| Formula | Space group | Functional | Remark | Energy of mixing from AgBSe2 and AgBTe2 in the I-42d structure [meV/atom] |
|---|---|---|---|---|
| Ag₂B₂TeSe₃ | C2 | DFT (r2SCAN) | doubtful: the cell and its end members may not have kept one structure | 7.090 |